Computed values

C6H4O2NI [P21, #4]
functional: r²SCAN+rVV10
distance to the next valence band: 0.00 eV

Sr3CuPtO6 [C2/c, #15]
functional: DFT-r2SCAN
elastic constant (C46): -3.9 GPa

La3RuSb [Pm-3m]
functional: DFT-PBEsol
energy of formation: -0.52 eV per atom

KH2SCl [Pmma]
functional: r²SCAN+rVV10
mean Bader charge (K): 0.86 e
mean Bader charge (H): 0.06 e
mean Bader charge (S): -0.16 e
mean Bader charge (Cl): -0.81 e

YOBr/WSi2N4 van der Waals heterostructure
functional: HSE06 with r²SCAN's spin-orbit shift
calculated lower sheet's gap: 2.73 eV
calculated upper sheet's gap: 5.89 eV

Rh2O3(II)-type gallia
functional: MACE-MPA-0 (machine-learned potential)
lowest optical phonon at the zone centre (negative if imaginary): 130.5 cm⁻¹

ordered In0.2Ga0.2Al0.6Sb [Imm2, #44]
functional: DD-r²SCANH
calculated band gap: 1.34 eV

VMn6Ge [P4/mmm, #123]
functional: DFT-r2SCAN
electrons per atom (filled shells, V 3d): 4.0
band centre from the Fermi level (filled shells, V 3d): -2.05 eV
electrons per atom (filled shells, Mn 3d): 5.6
band centre from the Fermi level (filled shells, Mn 3d): -3.36 eV
electrons per atom (filled shells, Ge 4s): 1.6
band centre from the Fermi level (filled shells, Ge 4s): -9.45 eV

HoMnSi [Pnma], (100) surface, ending in Ho over Mn
functional: DFT-r2SCAN
work function: 2.42 eV

La2IrGa2 [C2/m, #12]
functional: DFT-r2SCAN
permittivity at 633 nm (ε1): 0.69
permittivity at 633 nm (ε2): 18

La6FeBi2 [P-62m, #189]
functional: optB86b-vdW+U+SOC
net moment: 0.05 μB per atom

Ba2MoO5 [I4mm, #107]
functional: DFT-r2SCAN
largest Pockels coefficient: 2.55 pm/V
largest n3r: 15.0 pm/V
largest n3r over the permittivity along the field: 1.60 pm/V